r2SCAN+rVV10 gives KTl2Sb (space group Cmcm) a nearest neighbours (Tl–Sb) of 3.19 Å and a nearest neighbours (K–Sb) of 3.53 Å. PET-OMat-S (machine-learned potential) gives Ce2N2Se (space group P-3m1) (-1% biaxial strain in the (0001) plane) a lowest optical phonon at the zone centre (negative if imaginary) of 113.6 cm⁻¹. r²SCAN predicts that MnFeB2 (space group P21/m) has a volume of 8.2 Å³ per atom. r2SCAN+rVV10 predicts that Ti₅Si₄(001) (P4₁2₁2)/Co(100) (Fm3̄m) has a work of separation of 4.04 J/m², a shortest distance across of 2.28 Å and a contact potential of -0.01 eV. PBEsol with spin–orbit coupling gives SrPt2 (space group Fd-3m) a resistivity rise at 300 K of 0.35 % per K, a resistivity at 77 K of 6.3 μΩ cm, a resistivity of 8nm wire along best of three axes at 300 K of 52 μΩ cm, a current weighted mean free path at 300 K of 5.6 nm, a Drude lifetime at 300 K of 9.7 fs and an electronic thermal conductivity by Wiedemann Franz at 300 K of 24 W/(m K). r²SCAN gives Ti6ZnBi2 (space group P-62m) an electrons per atom (filled shells, Ti 3d) of 3.0, a band centre from the Fermi level (filled shells, Ti 3d) of -1.20 eV, an electrons per atom (filled shells, Zn 3d) of 9.9, a band centre from the Fermi level (filled shells, Zn 3d) of -7.26 eV, an electrons per atom (filled shells, Bi 6s) of 1.6 and a band centre from the Fermi level (filled shells, Bi 6s) of -11.88 eV. r2SCAN with spin–orbit coupling predicts that BiTa₃P₆O₂₄ (space group R3, no. 146) has a valence spin splitting of 0.00 meV, a conduction spin splitting of 7 meV and a conduction spin splitting coefficient α of 0.05 eV Å. r2SCAN+rVV10 predicts that AgLuTe₂ (space group P4̄2₁m, no. 113) has a volume of 28.1 Å³ per atom. PBEsol gives PtMg7 (space group Fm-3m) a density of states within about 0.2 eV of the Fermi level of 0.375 states/eV per atom. TM predicts that a Fe_Ge center in chalcopyrite ZnGeAs₂ (site fraction 1/8) (remark: doubtful: it includes the strain energy of another functional's geometry) has a substitution energy of 1.61 eV. HSE06 predicts that the (110) surface of Al₃AgCo₂ (space group P4/mmm, no. 123) (film thickness 6.0 Å) has a calculated band gap of 0.00 eV. PBEsol+U predicts that NiTa2O6 (space group P42/mnm) has a highest polar longitudinal frequency of 860 cm-1.